compound; method; remark; valence band offset E_v(PbS) − E_v(NdSF) [eV]; conduction band offset E_c(PbS) − E_c(NdSF) [eV]
cubic PbS (100) on top of PbFCl-type NdSF (001); r2SCAN+rVV10 with HSE06 band edges; 4f levels left out; 2.13; 0.523